DFT results

According to r2SCAN+rVV10, ordered Hg$_{0.8}$Zn$_{0.2}$Se(11$\bar{2}$0) (#160) has a surface ionization potential (IP) of 5.58 eV. At the mBJ level, CdSiPSb (#24) shows a calculated direct band gap of 1.126 eV. At the r2SCAN meta-GGA level, a slab cut parallel to the (10$\bar{1}$1) plane of zirconium diboride (≈13 Å thick, Zr → Ta substitution at the outermost Zr sites) shows a density of states within about 0.2 eV of the Fermi energy of 0.151 states/eV per atom. According to r2SCAN meta-GGA, SrMnZrN$_{3}$ (#11) has an average electron effective mass of 1.20 mₑ. At the r2SCAN meta-GGA level, a Hf$_{3}$Si$_{2}$/CdS(0001) stack shows an interface energy of -0.512 J m⁻². According to r2SCAN meta-GGA, the In–Y exchange defect in Y$_{4}$In$_{2}$O (#11) (charge: 0) (remark: ends as another defect, in which an exchanged atom lies far from the site that it was given) has an energy cost of swapping two nearby atoms of 2.88 eV. According to r2SCAN meta-GGA, Hf$_{5}$MoN$_{6}$ (#12) has a V/N of 11.4 A^3/atom. At the r2SCAN meta-GGA level, Ti$_{2}$IrAl (#216) shows an absorptive part of the interband relative permittivity at 0.5 eV of 27, an absorptive part of the interband relative permittivity at 0.75 eV of 6.4, an absorptive part of the interband relative permittivity at 1 eV of 1.1, an absorptive part of the interband relative permittivity at 1.25 eV of 4.1, an absorptive part of the interband relative permittivity at 1.5 eV of 14 and an absorptive part of the interband relative permittivity at 2 eV of 33. According to r2SCAN + SOC, palladium bromide (#15) (remark: The undoped crystal's own electrons and holes change the coefficient by 10 μV/K or more up to 10¹⁸ per cm³ at 600 K and up to 10¹⁹ at 900 K, and the second set's often at heavier doping and lower temperature too. Those values, of which some even have their sign reversed, hang on the gap, and on giving electrons and holes the same relaxation time. r2SCAN usually makes a gap too narrow. HSE06 gives these bands a gap of 1.84 eV) has a S (undoped, highest-σ direction, 600 K) of -589 uV/K, a S (undoped, highest-σ direction, 900 K) of -438 uV/K, a thermopower S at 600 K (undoped, direction of second-highest electrical conductivity) of -535 uV/K, a thermopower S at 900 K (undoped, direction of second-highest electrical conductivity) of -432 uV/K, a zero-doping Seebeck coefficient at 600 K in the third most conductive principal direction of 358 uV/K and a zero-doping Seebeck coefficient at 900 K in the third most conductive principal direction of 189 uV/K. According to r2SCAN meta-GGA, Pt$_{2}$Cu$_{5}$ (#15) has a Fermi-level DOS including spin-orbit effects of 0.34 per eV per atom and a cohesive energy with SOC of 4.36 eV atom⁻¹. According to HSE06 + SOC, n-type carriers in antiperovskite Y$_{3}$AlC has a maximum power factor per unit relaxation time (PF/τ) at room temperature of 3.3 ×10¹⁰ W/(m K² s), a maximum power factor per unit relaxation time (PF/τ) at 600 K of 12 ×10¹⁰ W/(m K² s) and a maximum power factor per unit relaxation time (PF/τ) at 900 K of 22 ×10¹⁰ W/(m K² s). At the HSE06 hybrid DFT level, K$_{2}$Mn$_{2}$O$_{3}$ (#14) shows a calculated E$_{g}$ (direct) of 2.67 eV. According to r2SCAN meta-GGA, NbPd14Sb (P4/mmm) has a number of 4d electrons per niobium atom in filled states of 3.8, a DOS-weighted average of E − E$_{F}$ over occupied Nb 4d states of -3.32 eV, a number of 4d electrons per palladium atom in filled states of 9.3, a DOS-weighted average of E − E$_{F}$ over occupied Pd 4d states of -2.71 eV, a number of 5s electrons per antimony atom in filled states of 1.5 and a DOS-weighted average of E − E$_{F}$ over occupied Sb 5s states of -10.43 eV. According to a dielectric-dependent hybrid + SOC, BaZr0.75Hf0.25O3/Ba0.5Pb0.5ZrO3 on Ba0.5Pb0.5SnO3(001) (remark: this method failed a lab check: barrier for electrons) has a conduction band discontinuity ΔE$_{c}$ (positive if higher in the second layer) of -0.219 eV. According to r2SCAN+rVV10, BaAtCl (#62) has a formation energy of -2.47 eV atom⁻¹. At the r2SCAN meta-GGA level, Ni$_{3}$Ir (#194) shows a magnitude of the spin contribution to the nickel magnetic moment in the presence of SOC of 0.89 μ_B, a magnitude of the spin contribution to the iridium magnetic moment in the presence of SOC of 0.88 μ_B and a total spin moment M$_{spin}$ with spin–orbit coupling (SOC) of 3.39 μB per formula unit. According to r2SCAN meta-GGA, BaPd6Ag6 (Immm) has a R at λ = 450 nm of 47 %, a R at λ = 550 nm of 52 %, a R at λ = 633 nm of 58 % and a R at λ = 650 nm of 59 %. At the r2SCAN meta-GGA level, Mg$_{2}$Zn$_{5}$O$_{7}$ (#71) shows a formation energy of -1.94 eV atom⁻¹. According to r2SCAN meta-GGA, Ba3CaTe2O9 (P-3m1) has a volume-normalised absorption cross-section of a small spherical particle in water over 400–700 nm of 7.3 μm²/μm³ and a volume-normalised absorption cross-section of a small spherical particle in water over 700–1350 nm of 13 μm²/μm³. According to r2SCAN shifted to the HSE06 gap, Ag$_{2}$MgSiS$_{4}$ (#82) has a direct optical absorption onset E$_{onset}$ at 1 μm⁻¹ of 3.31 eV, a calculated onset energy in excess of the band gap E$_{g}$ of 0.38 eV, a direct optical absorption onset E$_{onset}$ at 10 μm⁻¹ of 4.16 eV, an optical absorption coefficient for vertical transitions at a wavelength of 589 nm of 0.00 per μm and an ideal solar cell efficiency for a 0.5 μm thick absorber with direct absorption only of 2.1 %. According to r2SCAN meta-GGA, Th(AsO$_{4}$)F (#12) has a distance to the convex hull of 0.0 meV per atom, an atomization energy per atom of 5.87 eV atom⁻¹, a ρ$_{calc}$ of 5.73 g/cm^3 and a formation enthalpy with spin-orbit coupling of -2.858 eV atom⁻¹. At the r2SCAN+U level, Li$_{6}$Fe$_{5}$O$_{12}$ (#5) shows an effective density of states in the valence band at room temperature of 2.7e+20 per cm³, a valence-band separation E$_{v1}$ − E$_{v2}$ within the VBM spin channel of 0.10 eV and an energy offset to the valence-band maximum of the other spin channel of 0.38 eV. At the derived from diffusion Monte Carlo on cohesion (with LDA's fixed nodes) and from the RPA on formation and cohesion (on r2SCAN's orbitals) level, LiBSe$_{2}$ (#122) shows a cohesive energy missed by the RPA of 0.24 eV atom⁻¹. According to r2SCAN with HSE06 band edges, substitutional F on the O site (F$_{\mathrm{O}}$) in bismuth selenite (#14) (at (0.06, 0.05, 0.43) on a 4e lattice site) has a zero-phonon line (ZPL) for hole capture at q = 0 of 2.54 eV, a Franck-Condon shift d$_{FC}$ for capture of a hole by a center of charge 0 of 1.61 eV, a mean phonon energy ħω for hole capture at q = 0 of 37 meV, a Huang–Rhys factor S (lower bound, hole capture, q = 0) of 43.8, a classical activation energy for non-radiative capture of a hole by the defect with charge 0 of 0.14 eV and a peak photon energy emitted if hole capture by the 0 charge state is radiative of 0.94 eV. At the TPSS level, SrIn$_{5}$ (#191) ([11$\bar{2}$0]–[0001] shear strain: +1.12%) shows a density of states within about 0.2 eV of the Fermi energy of 0.492 states/eV per atom. According to r2SCAN + SOC, HfZr2Pd4Sb4 (I-42m) (remark: The undoped crystal's own electrons and holes change the coefficient by 10 μV/K or more up to 10¹⁸ per cm³ at 600 K and up to 10¹⁹ at 900 K, and the second set's often at heavier doping and lower temperature too. Those values hang on the gap, and on giving electrons and holes the same relaxation time. HSE06 gives these bands a gap of 0.77 eV) has an intrinsic thermopower at 600 K of -56 uV/K and an intrinsic thermopower at 900 K of -56 uV/K. At the Boltzmann equation in PET-MAD, on a structure that the potential relaxed and DFT didn't level, Cs$_{2}$KGaS$_{3}$ (#12) (temperature: 300) shows a MLIP-BTE fraction of phonon thermal conductivity arising from intermode tunneling at room temperature of 16.21 %, a τ$_{4ph}$⁻¹/τ$_{tot}$⁻¹ for heat-carrying phonons at room temperature (machine-learned potential, Boltzmann equation) of 8.9 %, a phonon MFP at 50% of cumulative κ$_{L}$ at room temperature from the Boltzmann transport equation with an MLIP of 17.7 nm, a lattice contribution to the a-axis thermal conductivity at room temperature (MLFF + BTE) of 0.81 W/m-K, a MLIP-BTE κ$_{l}$ ∥ b at room temperature of 0.60 W/m-K and a lattice thermal conductivity along [001] at room temperature obtained by solving the BTE with MLIP force constants of 0.78 W/m-K. At the PBE0 level, Tl2Ba2CaCu2O8 (I4/mmm) shows a calculated E$_{g}$ (direct) of 2.50 eV. At the DFT-LDA level, Ti$_{2}$Nb$_{2}$CN$_{3}$ (#44) shows a calculated band gap of 0.00 eV. According to r2SCAN meta-GGA, YFe$_{2}$GeC (#63) has an yttrium electric field gradient (V$_{zz}$) of 5.64 ×10²¹ V/m², an EFG asymmetry parameter η at the Y site of 0.09, an iron electric field gradient (V$_{zz}$) of -3.60 ×10²¹ V/m², an EFG asymmetry parameter η at the Fe site of 0.75, a germanium electric field gradient (V$_{zz}$) of 4.70 ×10²¹ V/m² and an EFG asymmetry parameter η at the Ge site of 0.85. At the r2SCAN meta-GGA level, Zr$_{5}$O$_{3}$ (#44) shows a V/N of 15.3 A^3/atom. According to DFT (PBEsol), MgTaRuCu (#93) has a V/N of 15.0 A^3/atom.